{"compound": "TaNb2ReS8", "space_group": "P-6m2", "method": "r2SCAN+D3(BJ)", "volume of the unit cell [Å³]": 228.0, "number of atoms in the cell": 12, "volume per atom [Å³]": 19.00}
{"compound": "La3Au3Bi2SbH3", "space_group": "R3", "method": "r²SCAN", "unit-cell volume (hexagonal axes) [Å³]": 786.6, "number of atoms in the cell": 36, "volume per atom [Å³]": 21.85}
{"compound": "monoclinic C1 N1 Nb1 Ta1", "space_group": "No. 6", "method": "PBEsol", "cell volume V [Å³]": 87.64, "number of atoms in the cell": 8}
{"compound": "tetragonal ordered Mg₀.₂₅Hg₀.₇₅Te", "space_group": "No. 115", "method": "PBEsol", "unit cell volume (8 atoms) [Å³]": 273.8}
{"compound": "tetragonal Ca5 Pd2 Tl1", "space_group": "No. 140", "method": "r²SCAN", "cell volume (32 atoms) [Å³]": 898.6}
{"compound": "Te-I", "method": "PBEsol", "volume of the unit cell [Å³]": 95.15, "number of atoms in the cell": 3}
{"compound": "β-CoAl", "method": "r²SCAN", "volume of the unit cell [Å³]": 22.50, "number of formula units Z": 1}
{"compound": "orthorhombic K2 Li2 Sn1 Te4", "space_group": "No. 42", "method": "PBEsol", "unit-cell volume (Z = 4) [Å³]": 1104}
{"compound": "triclinic I3 Ni1 O2 Rb4", "space_group": "No. 2", "method": "r²SCAN", "cell volume [Å³]": 756.8, "number of atoms in the cell": 20}
{"compound": "L12 YPd3", "space_group": "Pm-3m", "method": "PBE", "cell volume V (4 atoms) [Å³]": 70.36, "volume per atom [Å³]": 17.59}
{"compound": "orthorhombic Al1 As3 Ga3 N1", "space_group": "No. 25", "method": "PET-OMat-S (machine-learned potential)", "volume of the conventional unit cell [Å³]": 161.4, "number of atoms in the cell": 8}
{"compound": "rhombohedral Cl6 Na1 Tl2 Y1", "space_group": "No. 148", "method": "PET-OMat-S (machine-learned potential)", "volume of the conventional unit cell (hexagonal axes, 30 atoms) [Å³]": 924.7}
{"compound": "monoclinic TlGaS₂", "method": "r²SCAN", "conventional cell volume (Z = 16) [Å³]": 1615, "volume per atom [Å³]": 25.23}
{"compound": "monoclinic Mn1 Pt8 Zn2", "space_group": "No. 12", "method": "r²SCAN", "unit cell volume (Z = 2) [Å³]": 327.1, "volume per atom [Å³]": 14.87}
{"compound": "Nb4MoGe3", "space_group": "I4/mcm", "method": "PBEsol", "conventional cell volume (Z = 4) [Å³]": 511.3}
{"compound": "hexagonal C1 Sb1 Sc2", "space_group": "No. 194", "method": "MS1", "unit cell volume (Z = 2) [Å³]": 145.2}